Computed values

C4H7NO4 [C2/c] by r2SCAN+rVV10 shifted to the HSE06 gap -> refractive index n_b at 589 nm 1.57, refractive index at 589 nm in a direction 4° from the a axis 1.64, principal refractive index at 589 nm (axis nearly normal to the ab plane) 1.67
barium nickel fluoride BaNiF₅ [Immm, #71] by r2SCAN+U -> magnetic moment per atom 0.0 μ_B/atom
GeSiC [Imm2, #44], uniaxially strained by +3% along [100], zero transverse strain by DFT-r2SCAN -> min. optical phonon freq. at Γ (imag. as negative) 137.2 1/cm
intermetallic SrCaPt₂ [P-6m2, #187] by DFT-r2SCAN -> unscreened Drude plasma energy 3.98 eV, minimum principal-axis bare plasma energy ħω_p,min 2.64 eV, lowest plasmon frequency 7.94 eV, α_s (opaque sample) 55 %, light transmittance τ_v of a 10 nm layer 61 %, spectral width of the indefinite-permittivity range 0.00 eV
FeNb2O6 [P21/c] by r2SCAN+U -> mean Fe Bader volume 10.1 Å^3, mean Nb Bader volume 9.3 Å^3, mean O Bader volume 13.7 Å^3
lithium lanthanum oxide LiLaO₂ [P2₁/c, #14], mobile electrons by r2SCAN + spin-orbit coupling -> thermoelectric power (TEP) at 300 K with doping of 1e+18 per cubic centimetre -616 uV/K, thermoelectric power (TEP) at 300 K with doping of 1e+19 per cubic centimetre -418 uV/K, thermoelectric power (TEP) at 300 K with doping of 1e+20 per cubic centimetre -230 uV/K, thermoelectric power (TEP) at 300 K with doping of 1e+21 per cubic centimetre -91 uV/K
intermetallic SrNiIrCu [R3m, #160] by DFT-r2SCAN -> modulus of the nickel nuclear quadrupole coupling e²Qq/h 32.7 MHz, max. NQR freq. (Ni) 16.3 MHz, EFG V_zz (Cu) 3.10 ×10²¹ V/m², Cu-site field-gradient asymmetry parameter 0.00, modulus of the copper nuclear quadrupole coupling e²Qq/h 16.5 MHz, max. NQR freq. (Cu) 8.24 MHz
NaSbTe₂ [R3m, #160] by DFT-HSE06 -> electron band mass 0.15 m_0
RuIr5B4 [C2/m] by DFT-r2SCAN -> imaginary part of the interband dielectric function at 3 eV 14, imaginary part of the interband dielectric function at 5 eV 11
aluminum chromium vanadium oxide AlCr₂VO₆ [R3, #146], calculated at 300 K by r2SCAN+U -> median phonon MFP for thermal transport 69 nm, median v_g (heat carriers) 4.8 km s⁻¹, median lifetime of heat-carrying phonons 13 ps
intermetallic Pt₃Al [Pm-3m, #221], +0.8% isotropic strain within the (110) plane by CHGNet 0.3.0 (machine-learned potential) -> E(ε) − E(0) 0.862 meV/atom, average in-plane stress (tensile positive) 1.300 GPa
intermetallic V₇W₆ [R-3m, #166] by DFT-r2SCAN -> E_f 0.0 eV atom⁻¹
La2Ni3GaGe4 [P-4m2] by DFT-r2SCAN -> unscreened Drude plasma energy 4.30 eV, minimum principal-axis bare plasma energy ħω_p,min 2.50 eV, lowest plasmon frequency 15.12 eV, α_s (opaque sample) 46 %, light transmittance τ_v of a 10 nm layer 29 %, spectral width of the indefinite-permittivity range 0.00 eV
intermetallic Li₅AgCu₄ [Cmmm, #65] by DFT (LDA) -> DOS within ~0.2 eV of E_F 0.302 states/eV per atom
amorphous Ge19Te42S39 by r2SCAN+rVV10 (remark: a learned potential made the glass; the alloy has partly unmixed; this method failed its lab check; its conductivities tend to be low) -> AF thermal conductivity at 600 K 0.149 W/mK
intermetallic TaRuNi₄ [F-43m, #216] by DFT-PBEsol -> E_f -0.2 eV atom⁻¹
francium neptunium bromide FrNpBr₆ [R-3m, #166] by r2SCAN+U -> mean atoms-in-molecules (AIM) charge on Fr 0.89 e, mean atoms-in-molecules (AIM) charge on Np 2.17 e, mean atoms-in-molecules (AIM) charge on Br -0.51 e
magnesium beryllium sulfide MgBe₂S₃ [Cc, #9], Mgᵢ center by r2SCAN with HSE06 band edges (remark: further charges may be stable) -> number of unpaired electrons in the +2 charge state 0.00, number of unpaired electrons in the +1 charge state 1, number of unpaired electrons in the 0 charge state 0.00
scandium indium oxide ScInO₃ [R-3, #148], N(O) center by DFT-HSE06 (remark: further charges may be stable) -> E(3+/0) - E_VBM 1.69 eV, E_CBM - E(3+/0) 3.19 eV, acceptor ionization energy (0/−) 2.33 eV, E_CBM - E(0/−) 2.54 eV
diamond (C), Mg(C)–B(C) complex by DFT-HSE06 -> association energy ((B(C)-Mg(C))⁺ from B(C)⁻ + Mg(C)⁺ + h⁺, positive if bound) 3.03 eV, association energy ((B(C)-Mg(C))⁰ from B(C)⁻ + Mg(C)⁺, positive if bound) 1.71 eV, association energy ((B(C)-Mg(C))⁻ from B(C)⁻ + Mg(C)⁰, positive if bound) 0.93 eV, association energy ((B(C)-Mg(C))²⁻ from B(C)⁻ + Mg(C)⁻, positive if bound) -1.06 eV
C₆H₃B₃F₉K₃ [P-1, #2] by r2SCAN+rVV10 -> elastic stiffness C11 33.7 GPa, elastic stiffness C12 16.4 GPa, elastic stiffness C13 22.5 GPa, elastic stiffness C22 36.5 GPa, elastic stiffness C23 14.5 GPa, elastic stiffness C33 32.3 GPa
copper mercury gallium sulfide CuHg₂GaS₄ [I-4, #82], calculated at 300 K by DFT-r2SCAN -> cubic anharmonic force as a percentage of the harmonic force at classical thermal displacements 24, four-phonon scattering as a percentage of all scattering of heat-carrying phonons 33, percentage of κ_lat carried by phonon coherences 11
barium hafnium niobium oxide Ba₄HfNb₉O₁₈ [P4/mmm, #123] by DFT-r2SCAN -> EFG V_zz (Hf) -0.26 ×10²¹ V/m², Hf-site field-gradient asymmetry parameter 0.00, modulus of the hafnium nuclear quadrupole coupling e²Qq/h 21.3 MHz, max. NQR freq. (Hf) 4.56 MHz
SnGe2SeTe2 [P-3m1] by DFT-HSE06 -> theoretical lowest direct band-gap energy E_dir 0.220 eV
3R-InCuO₂ by rev-vdW-DF2 -> E_f -1.2 eV atom⁻¹
Sc3HfZn4 [P4/mmm] by MACE-MPA-0 (machine-learned potential) -> elastic stiffness constant C44 70.51 GPa, ν_VRH 0.244, longitudinal wave velocity of the polycrystalline aggregate 4.435 km s⁻¹, isotropic aggregate V_S 2.582 km s⁻¹, θ_D from elastic constants 323.1 K
rock salt ZrN by DFT-r2SCAN -> DOS within ~0.4 eV of E_F 0.320 states/eV per atom
FeZn₂SbO₆ [R3, #146] by HSE06 (on a learned potential's structures, which DFT didn't relax again where its forces were small, with any size correction from that potential's own relaxations, and in HSE06's lattice) (remark: here with no correction for the supercell's size) -> HSE06-calculated migration energy E_m of Cu_i along the easiest route 0.307 eV
intermetallic Y₈PdCu₂ [C2/m, #12] by DFT-r2SCAN -> density of states at the Fermi level 0.84 per eV per atom
intermetallic Ba₇LaRh₃ [R3m, #160] by r2SCAN+rVV10 -> E_exf 33.9 meV/Å², energy cost per atom of exfoliating a layer 208 meV/atom, monolayer density of states at the Fermi level 0.52 per eV per atom, ΔV_vac across the monolayer 0.02 eV, layer thickness d (between outermost atomic centres) 3.43 angstrom
LuTiB4 [P6/mmm] by DFT-r2SCAN -> volume 10 Å³/atom
intermetallic MgNi₂Al [Fm-3m, #225] by DFT-r2SCAN -> volume 13 Å³/atom